First-principles data

Formula & Space group & Functional & Remark & Result \\
\hline
PdCo2IrGe2 & P-6m2 & PBEsol & another spin order may be lower & net moment m per formula unit 2.32 μ_B \\
CoZnMn4O8 & F-43m & r2SCAN & another spin order may be lower & net magnetic moment 13.01 μB per formula unit \\
ScZr2O4N & Cmcm & r2SCAN & - & net magnetic moment 0.00 μB/formula unit \\
MnTiVO4 & Cm & N12 & not the ground state & total spin moment 6.17 μB per formula unit \\
La3ZrN4 & P-1 & r2SCAN & - & magnetic moment 0.00 μB per formula unit \\
Sc5Al4 & C2/m & r2SCAN & - & net moment m per formula unit 0.00 μ_B \\
KSrIr4Si4 & P4/mmm & r2SCAN & - & total spin moment 0.00 μB/formula unit \\
MgAl3B2 & P3m1 & r2SCAN & - & total magnetic moment 0.00 μB per formula unit \\